{"formula": "Ag₅Al₂", "sg": "#12", "xc": "r2SCAN", "elastic tensor component C46 [GPa]": 5.4}